DFT results

Compound; Symmetry; Case; Functional; Calculated photodiode band gap [eV]
BaCuScSe3; Cmcm, No. 63; -; HSE06, with r2SCAN's spin-orbit correction; 1.41
SrCaPb2O6; Pmc21, No. 26; wavelength: 248, thickness: 2000, diameter: 50, bias: 3, gap: HSE06, bands: semilocal; HSE06, with r2SCAN's spin-orbit correction; 1.53
Sr2PbO4; Pbam, No. 55; -; HSE06, with r2SCAN's spin-orbit correction; 2.64